Within r²SCAN+rVV10 shifted to the HSE06 gap, CsRbK2OCl2 [I4mm] is found to have an ordinary-ray index of refraction at a wavelength of 589 nm of 1.61 and a refractive index nc at 589 nm of 1.72.

monoclinic K₄(CO₃)₂·3H₂O [C2/c] was studied in r²SCAN+rVV10, where its n(O 2p) per atom summed over filled states equals 4.9 and its normalized first moment of the occupied O 2p projected density of states about the VBM equals -3.28 eV.